Simulation summary

crystal, symmetry, method, result
Os2RuZr3B3, Pmma, DFT-r2SCAN, cell volume 240.3 Å³; number of formula units Z 2
Cd2SnGeP3As, Pc, DFT-r2SCAN, cell volume 398.0 Å³; number of atoms in the cell 16; volume per atom 24.88 Å³
Ag2CdGeTe2Se2, C2, DFT-r2SCAN, cell volume 466.7 Å³; number of formula units Z 2; volume per atom 29.17 Å³
Nb4Zr3Y4C8, C2/m, DFT-r2SCAN, cell volume (38 atoms) 617.9 Å³; volume per atom 16.26 Å³
Zn3CdS4, P-4m2, DFT-PBEsol, cell volume (8 atoms) 163.8 Å³
VTaCN, P63mc, r2SCAN+SOC, cell volume (8 atoms) 80.50 Å³
TaNbCo4Al6, I4/mmm, HISS, cell volume 304.7 Å³; number of formula units Z 2
zincite (zinc monoxide), -, DFT-r2SCAN, cell volume (4 atoms) 47.51 Å³; volume per atom 11.88 Å³
Cu2InAlSe4, P-3m1, DFT-PBE, cell volume 200.0 Å³; number of formula units Z 1; volume per atom 25.00 Å³
Al5Cu3, P-6m2, DFT-HSE06, cell volume 114.8 Å³; number of atoms in the cell 8
AlB2-type titanium diboride, P6/mmm, AM05, cell volume (Z = 1) 25.06 Å³
Au3Zr, Pmmn, DFT-PBEsol, cell volume (Z = 2) 142.2 Å³; volume per atom 17.77 Å³
WMo5, Cmmm, DFT-r2SCAN, cell volume 188.2 Å³; number of atoms in the cell 12
HfSSe, P2, HSE06+D3(BJ), cell volume (3 atoms) 82.69 Å³
Ti2SnS6, P-3m1, r2SCAN+rVV10, cell volume (9 atoms) 185.4 Å³
InTbSiO5, P21/c, r2SCAN+rVV10, cell volume (Z = 4) 382.1 Å³